AlB2-type TiB2 (P6/mmm)
functional: HSE
cell volume V (3 atoms): 25.18 Å³
volume per atom: 8.393 Å³

AuBiS₄ (P2/m, #10)
functional: SevenNet-l3i5 (machine-learned potential)
cell volume V (Z = 1): 149.1 Å³

BaLaSi₂ (Cmcm, #63)
functional: HISS
cell volume V: 464.2 Å³
number of atoms in the cell: 16
volume per atom: 29.01 Å³

Cu₃N (P6₃22, #182)
functional: SG4
cell volume V: 85.40 Å³
number of atoms in the cell: 8
volume per atom: 10.67 Å³

CdHg₂Se₃ (P3m1, #156)
functional: r²SCAN
cell volume V (Z = 1): 175.9 Å³

As₂S₂Se (Cm, #8)
functional: r2SCAN+rVV10
cell volume V: 448.7 Å³
number of atoms in the cell: 20

AlGaLa₂Ni₈ (P6̄m2, #187)
functional: r²SCAN
cell volume V: 176.7 Å³
number of atoms in the cell: 12

CoNb₂Ru₃ (R3̄m, #166)
functional: HSE03
cell volume V (hexagonal axes, 18 atoms): 259.8 Å³

Pb₄Se₂SnTe₃ (R3m, #160)
functional: HSE
cell volume V (hexagonal axes, Z = 3): 958.3 Å³

GaAl2N2P (Cm)
functional: HSE
cell volume V: 163.6 Å³
number of formula units Z: 2

LaO₆Pb₂Ta (Pmm2, #25)
functional: rVV10
cell volume V (Z = 1): 177.1 Å³

cubic AlN (F4̄3m, #216)
functional: PBE+D3(BJ)+SOC
cell volume V: 83.99 Å³
number of atoms in the cell: 8
volume per atom: 10.50 Å³